DFT (r2SCAN) gives B33 PdZr a mass density of 8.63 g/cm³, a ΔE vs. competing phases of -20 meV atom⁻¹, a cohesive energy of 5.58 eV atom⁻¹ and an electronic density of states at the Fermi level N(E_F) of 0.51 per eV per atom.